crystal	functional	intraband plasma frequency [eV]	Fermi-surface rms average of vF [×10⁵ m/s]	product of resistivity and mean free path [×10⁻¹⁶ Ω m²]
Heusler InAu2Y	r²SCAN	6.54	9.40	11.6